First-principles data

Q: What does DFT (r2SCAN) give for AsF3 (space group P63/mmc)?
A: The electron effective mass is 1.58 m_0.

Task: estimate the DFT (r2SCAN) result for intermetallic Ca₃Ir₂Sn₄ (space group C2/m).
Answer: bare intraband plasma frequency ħω_p 3.09 eV, lowest bare plasma energy over all polarisations 2.24 eV, energy of the lowest plasmon mode 13.33 eV, LSPR quality factor −ε′/ε″ (λ = 633 nm) 0.07, solar absorptance at zero transmittance 47 % and visible light transmittance of a 10 nm film 34 %